First-principles data

Within r2SCAN+rVV10, rutile-type SiO2 (110) with a TiN (001) overlayer (remark: this method failed a lab check: a work of adhesion's change between two substrates) is found to have a work of separation (WoS) of 1.05 J m-2, an interfacial work of adhesion (bounded above by 2γ of the metal) of 1.05 J m-2 and an angle of contact of 114 degrees.
Within DFT-r2SCAN, NbV2Al (No. 225) (at 600 K) is found to have a percentage ratio of third-order to harmonic forces under classical thermal sampling of 14, a 4ph percentage of the scattering rate of heat-carrying modes of 13 and an off-diagonal contribution to lattice thermal conductivity in percent of 1.
Y3Ti3Rh9Si2 (No. 189) was studied in DFT-r2SCAN, where its CIE 1976 lightness equals 77, its a* value equals 0.00, its CIELAB yellow-blue coordinate b* equals 1 and its chroma (C*ab) equals 1.
Sb2SeS2 (R-3m) was studied in r2SCAN+rVV10, where its compression modulus equals 36 GPa.
Na3Ce2NpS6 (No. 12) was studied in DFT-r2SCAN, where its effective electron mass along c* equals 0.94 m_e, its effective electron mass in the b direction equals 1.1 m_e and its conduction-band effective mass along a equals 1.1 m_e.
CaCl2 (110) (Pnnm) on top of BaGeF6 (11-20) (R-3m) was studied in r2SCAN+rVV10 with HSE06 band edges, where its valence band step from BaGeF6 to CaCl2 equals 2.58 eV and its conduction band step from BaGeF6 to CaCl2 equals 1.07 eV.
The (131) surface of Ca5GeSe6 (No. 12) (outermost layer Ca5GeSe6, subsurface Ca5GeSe6, from the bulk band edges) was studied in r2SCAN+rVV10, where its surface electron affinity (EA) equals 2.37 eV.
Cs2Y10Ta2O21 (No. 11) was studied in r2SCAN+rVV10, where its elastic shear modulus equals 61 GPa and its elastic modulus equals 156 GPa.